Simulation summary

compound  symmetry  theory  mean electronic permittivity  experimental value
PbSnTe2  R-3m  r2SCAN+rVV10 and r2SCAN  33.37  Pb0.50Sn0.50Te (alloy, NaCl type, Fm-3m): electronic permittivity 35.3 (4.5e+20 carriers per cm³, 77 K, p-type, Drude fit, infrared reflectivity)